Calculated properties

1. Ti3TaMn4 (space group Fmmm): r2SCAN meta-GGA volumetric mass density 8.502 g/cc, average nearest-neighbor distance 2.577 angstrom, a-axis length 5.968 angstrom, unit-cell parameter b 8.451 angstrom, c 16.86 angstrom
2. zinc-blende InSb (space group F-43m), Zr on In's site, in the growth that favours it most: r2SCAN+rVV10 with HSE06 band edges (remark: further charges may be stable) energy of defect formation with the Fermi level at the gap centre 1.75 eV
3. KNaEuTaO5 (space group P4/nmm): r2SCAN meta-GGA specific heat at constant volume at 298 K 0.383 J/g·K
4. Ba2BN2H (space group Pnma): r2SCAN shifted to the HSE06 gap n (E ∥ a, λ = 589 nm) 2.10, index of refraction for b-polarized light (589 nm) 1.97, refractive index for 589 nm light polarised parallel to the c-axis 2.14
5. Sc2Zn5In (space group Cmcm): r2SCAN meta-GGA absorption cross section per particle volume (C_abs/V) for a small sphere immersed in water, 400 to 700 nm 18 μm²/μm³, absorption cross section per particle volume (C_abs/V) for a small sphere immersed in water, 700 to 1350 nm 5.0 μm²/μm³
6. amorphous Si46N34C20 at 2.736 g/cm³: r2SCAN+rVV10 (remark: a learned potential made the glass; the glass is under strong stress) harmonic c_V at 100 K 0.162 J/g·K, harmonic c_V at 150 K 0.328 J/g·K, harmonic c_V at 200 K 0.485 J/g·K, harmonic c_V at 250 K 0.621 J/g·K, harmonic c_V at room temperature 0.732 J/g·K, harmonic c_V at 400 K 0.892 J/g·K
7. ZnV2O4 (space group P1): r2SCAN+U splitting between the top valence band and the next same-spin band 0.06 eV
8. Sr2Au5Sb3 (space group Ibam): r2SCAN+rVV10 computed E_g (with SOC) 0.00 eV
9. FeOCl-type TiNBr, T/K = 600: r2SCAN+rVV10 Λ_median of heat-carrying phonons 8.9 nm, thermal-conductivity-weighted median phonon group velocity 3.3 km/s, median phonon lifetime (heat-carrying modes) 3.2 ps
10. MoPd5Ag2 (space group I4/mmm): r2SCAN meta-GGA n(Mo 4d) per atom summed over filled states 5.0, centroid of the occupied Mo 4d PDOS (E_F = 0) -2.99 eV, n(Pd 4d) per atom summed over filled states 9.3, centroid of the occupied Pd 4d PDOS (E_F = 0) -3.05 eV, n(Ag 4d) per atom summed over filled states 9.9, centroid of the occupied Ag 4d PDOS (E_F = 0) -4.47 eV
11. bridgmanite (MgSiO3) (space group Pnma), Mg on Si's site, in the growth that favours it most: r2SCAN with HSE06 band edges (remark: further charges may be stable) energy of defect formation with the Fermi level at the gap centre -1.46 eV
12. Ba4Nb2TcO12 (space group R3m): r2SCAN meta-GGA E_f -2.90 eV per atom
13. Ta2VF12 (space group P-1): r2SCAN+U+rVV10 exfoliation energy (E_exf) 17.6 meV Å⁻², exfoliation energy per atom 28 meV per atom, monolayer ionization energy 6.02 eV
14. CuWO4 (space group P2_1/c): r2SCAN meta-GGA energy above the hull (EAH) 94 meV per atom, energy of cohesion 5.58 eV per atom, volumetric mass density 7.86 g/cc, E_form (SOC) -1.697 eV per atom; vs measured: CuWO4 (P-1): density 7.5 g/cm³ (298 K), formation enthalpy -1105 kJ/mol (298 K)
15. SbGaSSe2 (space group R3m): HSE06+D3 min. optical phonon freq. at Γ (imag. as negative) 26.75 1/cm
16. AgInO2(01-12) with a Hf2S(10-12) overlayer: r2SCAN+rVV10 with HSE06 band edges (remark: this method failed a lab check: a barrier's change between two metals on one substrate) electron injection barrier -0.200 eV, hole injection barrier 1.82 eV
17. amorphous W77Cu23: r2SCAN meta-GGA (remark: a learned potential made the glass; some cells are partly ordered) harmonic c_V at 500 K 0.157 J/g·K, harmonic c_V at 600 K 0.158 J/g·K
18. cotunnite (PbCl2) (space group Pnma): HSE06 hybrid DFT computed bandgap energy 4.87 eV; vs measured: band gap 4.88 eV (orthorhombic, 298 K)
19. CaIn2O4 (space group Fd-3m), -2.4% (001) biaxial strain: r2SCAN meta-GGA min. optical phonon freq. at Γ (imag. as negative) 89.14 1/cm
20. Si7C (space group Pmm2), +2.4% strain along [010], no Poisson relaxation: mBEEF energy difference ΔE with respect to the unstrained lattice 7.267 meV per atom, uniaxial normal stress (compression negative) 5.621 GPa
21. Ba12V4O19 (space group C2/m): r2SCAN meta-GGA V–O nearest-neighbor distance 1.81 angstrom, Ba–O nearest-neighbor distance 2.57 angstrom
22. SrLaAg10 (space group Pmmm): r2SCAN meta-GGA unscreened plasma frequency 4.56 eV, square root of the mean-square Fermi velocity 5.91 ×10⁵ m/s, ρλ 15.9 ×10⁻¹⁶ Ω m², minimum plasma frequency 3.36 eV, max. plasma freq. 6.17 eV, product of bulk resistivity and mean free path (ρ_0λ) along the optimal axis 9.93 ×10⁻¹⁶ Ω m²
23. C14H13N5OZn (space group P-1), v_{N}^× center, N-rich chemical potentials, position 2i, (x, y, z) = (0.09, 0.87, 0.09): r2SCAN+rVV10 formation energy E_f -0.01 eV
24. Pd2Au3Sn8 (space group P2/m): r2SCAN meta-GGA unscreened plasma frequency 5.17 eV, square root of the mean-square Fermi velocity 7.97 ×10⁵ m/s, ρλ 15.6 ×10⁻¹⁶ Ω m², minimum plasma frequency 4.20 eV, max. plasma freq. 6.16 eV, product of bulk resistivity and mean free path (ρ_0λ) along the optimal axis 11.0 ×10⁻¹⁶ Ω m²